According to r2SCAN, a statistically disordered mixed crystal of Sc0.25Nb0.75B2 (space group P6/mmm, no. 191) has a mixing energy of -76.7 meV/atom, an interaction parameter of -1.228 eV per shared site, a density of 6.09 g/cm³ and a volume above Vegard's law of -1.1 %.
At the r2SCAN level, a statistically disordered mixed crystal of Al0.75Ga1.25Se3 (space group Cc, no. 9) shows a mixing energy of 1.5 meV/atom, an interaction parameter of 0.016 eV per shared site, a density of 4.54 g/cm³ and a volume above Vegard's law of -0.2 %.